First-principles data

Mo3CAs (Cmcm) / GGA-PBEsol / unit cell volume 267.3 Å³ / number of formula units Z 4